Compound	Space group	Theory	Quasiparticle band gap from QSGW including vertex corrections [eV]	Lowest direct QP bandgap (QSGW incl. vertex correction) [eV]
tetragonal Ag₂GaAlS₄	I4̄, #82	QSGW with the vertex	3.20	3.20